According to r2SCAN, Ga₃Co₄Nb in R3̄m has a volume-normalised absorption cross-section of a small spherical particle in water over 400–700 nm of 9.7 μm²/μm³ and a volume-normalised absorption cross-section of a small spherical particle in water over 700–1350 nm of 3.9 μm²/μm³.
According to r2SCAN, Zn₃ScY₂ in P3̄m1 has a volume-normalised absorption cross-section of a small spherical particle in water over 400–700 nm of 16 μm²/μm³ and a volume-normalised absorption cross-section of a small spherical particle in water over 700–1350 nm of 6.7 μm²/μm³.
At the r2SCAN level, Al₅GaAg in P4/mmm shows a volume-normalised absorption cross-section of a small spherical particle in water over 400–700 nm of 5.2 μm²/μm³ and a volume-normalised absorption cross-section of a small spherical particle in water over 700–1350 nm of 1.6 μm²/μm³.
According to r2SCAN, Mn₁₂Er in I4̄m2 has a volume-normalised absorption cross-section of a small spherical particle in water over 400–700 nm of 14 μm²/μm³ and a volume-normalised absorption cross-section of a small spherical particle in water over 700–1350 nm of 4.6 μm²/μm³.
According to r2SCAN, Ta₃HfC₄ in Pm3̄m has a volume-normalised absorption cross-section of a small spherical particle in water over 400–700 nm of 26 μm²/μm³ and a volume-normalised absorption cross-section of a small spherical particle in water over 700–1350 nm of 5.2 μm²/μm³.
At the r2SCAN level, Sr2RhCu3Ge4 in P-4m2 shows a volume-normalised absorption cross-section of a small spherical particle in water over 400–700 nm of 29 μm²/μm³ and a volume-normalised absorption cross-section of a small spherical particle in water over 700–1350 nm of 4.3 μm²/μm³.
According to r2SCAN, In₂PdMg₃ in Cmmm has a volume-normalised absorption cross-section of a small spherical particle in water over 400–700 nm of 12 μm²/μm³ and a volume-normalised absorption cross-section of a small spherical particle in water over 700–1350 nm of 1.7 μm²/μm³.
According to r2SCAN, Ni₃FeZr₂ in R3̄m has a volume-normalised absorption cross-section of a small spherical particle in water over 400–700 nm of 12 μm²/μm³ and a volume-normalised absorption cross-section of a small spherical particle in water over 700–1350 nm of 4.0 μm²/μm³.
At the r2SCAN level, WTi₂Ge₂ in P4/mbm shows a volume-normalised absorption cross-section of a small spherical particle in water over 400–700 nm of 13 μm²/μm³ and a volume-normalised absorption cross-section of a small spherical particle in water over 700–1350 nm of 5.2 μm²/μm³.
At the r2SCAN level, MnV₃ in R3̄m shows a volume-normalised absorption cross-section of a small spherical particle in water over 400–700 nm of 9.6 μm²/μm³ and a volume-normalised absorption cross-section of a small spherical particle in water over 700–1350 nm of 3.2 μm²/μm³.
According to r2SCAN, Ca2Cu4SnAs3 in P-4m2 has a volume-normalised absorption cross-section of a small spherical particle in water over 400–700 nm of 15 μm²/μm³ and a volume-normalised absorption cross-section of a small spherical particle in water over 700–1350 nm of 7.9 μm²/μm³.
According to r2SCAN, NbW4Mo3 in Pmmm has a volume-normalised absorption cross-section of a small spherical particle in water over 400–700 nm of 10 μm²/μm³ and a volume-normalised absorption cross-section of a small spherical particle in water over 700–1350 nm of 4.3 μm²/μm³.
At the r2SCAN level, InAg₄Mg₃ in P4/mmm shows a volume-normalised absorption cross-section of a small spherical particle in water over 400–700 nm of 11 μm²/μm³ and a volume-normalised absorption cross-section of a small spherical particle in water over 700–1350 nm of 5.3 μm²/μm³.
At the r2SCAN level, VRh2Cu in Fm-3m shows a volume-normalised absorption cross-section of a small spherical particle in water over 400–700 nm of 6.5 μm²/μm³ and a volume-normalised absorption cross-section of a small spherical particle in water over 700–1350 nm of 2.4 μm²/μm³.
According to r2SCAN, Rh₉WTa₂ in P4/mmm has a volume-normalised absorption cross-section of a small spherical particle in water over 400–700 nm of 6.2 μm²/μm³ and a volume-normalised absorption cross-section of a small spherical particle in water over 700–1350 nm of 2.8 μm²/μm³.
At the r2SCAN level, Ag₃Pd₂ in P4/mmm shows a volume-normalised absorption cross-section of a small spherical particle in water over 400–700 nm of 23 μm²/μm³ and a volume-normalised absorption cross-section of a small spherical particle in water over 700–1350 nm of 5.3 μm²/μm³.
According to r2SCAN, Pt₄Pd₂La₂P in I4/mmm has a volume-normalised absorption cross-section of a small spherical particle in water over 400–700 nm of 16 μm²/μm³ and a volume-normalised absorption cross-section of a small spherical particle in water over 700–1350 nm of 5.8 μm²/μm³.
According to r2SCAN, SrMg6Zn2 in P4/mmm has a volume-normalised absorption cross-section of a small spherical particle in water over 400–700 nm of 9.1 μm²/μm³ and a volume-normalised absorption cross-section of a small spherical particle in water over 700–1350 nm of 2.8 μm²/μm³.
At the r²SCAN+rVV10 level, Y6Ge2Te3Se in C2/m shows a volume-normalised absorption cross-section of a small spherical particle in water over 400–700 nm of 15 μm²/μm³ and a volume-normalised absorption cross-section of a small spherical particle in water over 700–1350 nm of 9.2 μm²/μm³.
At the r2SCAN level, ZnAuY in P6̄2m shows a volume-normalised absorption cross-section of a small spherical particle in water over 400–700 nm of 20 μm²/μm³ and a volume-normalised absorption cross-section of a small spherical particle in water over 700–1350 nm of 6.5 μm²/μm³.
At the r2SCAN level, ZnPd₂Mg₆ in P3̄m1 shows a volume-normalised absorption cross-section of a small spherical particle in water over 400–700 nm of 17 μm²/μm³ and a volume-normalised absorption cross-section of a small spherical particle in water over 700–1350 nm of 3.6 μm²/μm³.
At the r2SCAN level, Zn₁₁MgSr in C2/m shows a volume-normalised absorption cross-section of a small spherical particle in water over 400–700 nm of 8.2 μm²/μm³ and a volume-normalised absorption cross-section of a small spherical particle in water over 700–1350 nm of 2.4 μm²/μm³.
At the r2SCAN level, Pt₈Sc in I4/mmm shows a volume-normalised absorption cross-section of a small spherical particle in water over 400–700 nm of 14 μm²/μm³ and a volume-normalised absorption cross-section of a small spherical particle in water over 700–1350 nm of 3.2 μm²/μm³.
At the r2SCAN level, Rh₈La₂As in Amm2 shows a volume-normalised absorption cross-section of a small spherical particle in water over 400–700 nm of 15 μm²/μm³ and a volume-normalised absorption cross-section of a small spherical particle in water over 700–1350 nm of 3.7 μm²/μm³.
At the r2SCAN level, HfTiTa2B4 in Pmm2 shows a volume-normalised absorption cross-section of a small spherical particle in water over 400–700 nm of 13 μm²/μm³ and a volume-normalised absorption cross-section of a small spherical particle in water over 700–1350 nm of 5.3 μm²/μm³.
At the r2SCAN level, SnIr₅Ca₂Si₂ in P4/mbm shows a volume-normalised absorption cross-section of a small spherical particle in water over 400–700 nm of 20 μm²/μm³ and a volume-normalised absorption cross-section of a small spherical particle in water over 700–1350 nm of 4.6 μm²/μm³.
According to r2SCAN, ZrTa2W in P4/mmm has a volume-normalised absorption cross-section of a small spherical particle in water over 400–700 nm of 13 μm²/μm³ and a volume-normalised absorption cross-section of a small spherical particle in water over 700–1350 nm of 5.0 μm²/μm³.
According to r2SCAN, La3RhIrPtSn3 in P-6 has a volume-normalised absorption cross-section of a small spherical particle in water over 400–700 nm of 12 μm²/μm³ and a volume-normalised absorption cross-section of a small spherical particle in water over 700–1350 nm of 4.1 μm²/μm³.
According to r2SCAN, Sc₆SbP₃S₂ in C2/m has a volume-normalised absorption cross-section of a small spherical particle in water over 400–700 nm of 12 μm²/μm³ and a volume-normalised absorption cross-section of a small spherical particle in water over 700–1350 nm of 12 μm²/μm³.
According to r2SCAN, Y3W2N6 in I4/mmm has a volume-normalised absorption cross-section of a small spherical particle in water over 400–700 nm of 9.9 μm²/μm³ and a volume-normalised absorption cross-section of a small spherical particle in water over 700–1350 nm of 17 μm²/μm³.
According to r2SCAN, RhRu₂ScC in P4/mmm has a volume-normalised absorption cross-section of a small spherical particle in water over 400–700 nm of 7.9 μm²/μm³ and a volume-normalised absorption cross-section of a small spherical particle in water over 700–1350 nm of 4.6 μm²/μm³.
According to r2SCAN, Sc4Rh2PdAg in R-3m has a volume-normalised absorption cross-section of a small spherical particle in water over 400–700 nm of 25 μm²/μm³ and a volume-normalised absorption cross-section of a small spherical particle in water over 700–1350 nm of 7.3 μm²/μm³.